First-principles data

MnRh3 (Pm-3m) by PBEsol → largest phonon-limited transport spin polarisation along any direction 0.00 %, absolute value of the average spin polarisation of the phonon-limited current 0.00 %, ρ_el-ph (T = 300 K, lowest-resistivity direction) 16.72 μΩ cm